First-principles data

Task: estimate the r2SCAN+rVV10 result for Fm-3m ScN(100) on F-43m ErAuSn(100).
Answer: interfacial work of separation 0.90 J m-2, shortest nearest-neighbour distance across the interface 2.18 angstrom and interface dipole potential step ΔV -0.60 eV

Q: What does r2SCAN+SOC give for GaOF (Fddd)?
A: The band gap Eg including spin-orbit coupling (r2SCAN) is 3.23 eV.

Task: estimate the MS0 result for a neutral native Rb interstitial in RbTlClBr (P4/mmm) (cell size N_atoms = 32).
Answer: theoretical widest DOS gap near the Fermi level EF 2.408 eV and theoretical gap between the highest occupied and lowest unoccupied levels 0.086 eV

Task: estimate the HSE06 result for Cs2CeS2Br2 (I4/mmm).
Answer: theoretical band gap 1.33 eV

Task: estimate the r²SCAN result for PrFeSi (P4/nmm).
Answer: optical dielectric constant (real part, 633 nm) 0.72 and imaginary dielectric function ε2(633 nm) 14

Q: What does r²SCAN give for CaRh3C (Pm-3m)?
A: The average atomic basin volume of calcium from Bader analysis is 11.2 Å^3, the average atomic basin volume of rhodium from Bader analysis is 17.2 Å^3 and the average atomic basin volume of carbon from Bader analysis is 7.7 Å^3.

Q: What does r²SCAN give for RbZn4AsP2 (P4/mmm)?
A: The average atomic basin volume of rubidium from Bader analysis is 28.1 Å^3, the average atomic basin volume of zinc from Bader analysis is 14.2 Å^3, the average atomic basin volume of arsenic from Bader analysis is 24.9 Å^3 and the average atomic basin volume of phosphorus from Bader analysis is 30.3 Å^3.

Task: estimate the r2SCAN with spin-orbit coupling result for CdZn2TeSe2 (Cc).
Answer: r2SCAN valence-band split-off energy 0.549 eV, VB-edge spin splitting Δv from r2SCAN 0.000 meV, linear spin-splitting coefficient at the valence band maximum (r2SCAN) 0.08 eV Å, r2SCAN Rashba fraction of the VBM spin texture 46 % and proportion of spin along one axis at the top of the valence band (r2SCAN meta-GGA) 100 %

Task: estimate the r2SCAN+rVV10 result for CuIn2AsTe2 (I-4m2).
Answer: lattice thermal conductivity along the a axis at 300 K from the Boltzmann transport equation with r2SCAN 9.74 W/(m K), lattice thermal conductivity along the b axis at 300 K (BTE, r2SCAN) 9.74 W/(m K), lattice contribution to the c-axis thermal conductivity at 300 K from Boltzmann transport theory at the r2SCAN level 6.48 W/(m K), MFP below which phonons contribute 50% of κ_lat at 300 K (r²SCAN, BTE) 130.8 nm, isotope-pure κph at T = 300 K, averaged over directions (BTE, r2SCAN) 8.73 W/(m K) and proportion of heat-carrying phonon scattering due to four-phonon interactions in an r2SCAN BTE calculation at 300 K 18.0 %

Task: estimate the r2SCAN+rVV10 result for half-Heusler NdPdBi (for T = 600 K).
Answer: phonon frequency at 50% of cumulative κ_lat (grain size 100 nm) 61 cm⁻¹ and phonon frequency at 90% of cumulative κ_lat (grain size 100 nm) 101 cm⁻¹

Q: What does r²SCAN give for CeCo4B4-type HoRh4B4?
A: The ρλ product along the least favorable axis is 16.4 ×10⁻¹⁶ Ω m².

Q: What does HSE06 give for Na2MgZrS4 (P2/m)?
A: The theoretical smallest valence-to-conduction band separation at the same k-point is 1.99 eV and the theoretical band-gap energy (incl. SOC) is 1.97 eV.